Simulation summary

* Sr₂MnZrS₅ [Cmc2₁], at 300 K: DFT (r2SCAN) lattice thermal conductivity (kL) 1.5 W m⁻¹ K⁻¹, isotopically pure lattice thermal conductivity 1.5 W m⁻¹ K⁻¹, lattice contribution to the thermal conductivity with 100 nm grains 1.2 W m⁻¹ K⁻¹, lattice thermal diffusivity 0.90 mm²/s, CV 1.64 MJ/(m³ K), anharmonic phonon linewidth as a percentage of phonon frequency (weighted by heat capacity) 3.5
* orthorhombic silicon(IV) sulfide, at 300 K: r2SCAN+rVV10 lattice thermal conductivity (kL) 13 W m⁻¹ K⁻¹, isotopically pure lattice thermal conductivity 13 W m⁻¹ K⁻¹, lattice contribution to the thermal conductivity with 100 nm grains 9.3 W m⁻¹ K⁻¹, lattice thermal diffusivity 9.1 mm²/s, CV 1.38 MJ/(m³ K), anharmonic phonon linewidth as a percentage of phonon frequency (weighted by heat capacity) 1.8
* WMo3Te2S6 [P-6m2], at 600 K: r2SCAN+rVV10 (remark: metallic, and in good metals electrons carry most of the heat; the lattice part leaves out scattering by electrons, so may be too high) lattice contribution to the thermal conductivity parallel to a 36 W m⁻¹ K⁻¹, lattice thermal conductivity κl in the b direction 36 W m⁻¹ K⁻¹, lattice thermal conductivity along the c axis 0.53 W m⁻¹ K⁻¹
* lithium dysprosium tetraphosphate [C2/c], at 600 K: DFT (r2SCAN) lattice contribution to the thermal conductivity parallel to a 1.9 W m⁻¹ K⁻¹, lattice thermal conductivity κl in the b direction 1.8 W m⁻¹ K⁻¹, lattice thermal conductivity along the c axis 1.6 W m⁻¹ K⁻¹
* monazite-(Nd) (neodymium(III) phosphate), at 600 K: DFT (r2SCAN) lattice thermal conductivity (kL) 2.1 W m⁻¹ K⁻¹, isotopically pure lattice thermal conductivity 2.1 W m⁻¹ K⁻¹, lattice contribution to the thermal conductivity with 100 nm grains 1.8 W m⁻¹ K⁻¹, lattice thermal diffusivity 0.71 mm²/s, CV 2.94 MJ/(m³ K), anharmonic phonon linewidth as a percentage of phonon frequency (weighted by heat capacity) 3.5
* InAlSeS₂ [Cmc2₁], at 600 K: r2SCAN+rVV10 lattice contribution to the thermal conductivity parallel to a 3.2 W m⁻¹ K⁻¹, lattice thermal conductivity κl in the b direction 0.60 W m⁻¹ K⁻¹, lattice thermal conductivity along the c axis 2.9 W m⁻¹ K⁻¹
* NiRhAsO6 [P-31c], at 600 K: r2SCAN+U lattice contribution to the thermal conductivity parallel to a 7.4 W m⁻¹ K⁻¹, lattice thermal conductivity κl in the b direction 7.4 W m⁻¹ K⁻¹, lattice thermal conductivity along the c axis 4.5 W m⁻¹ K⁻¹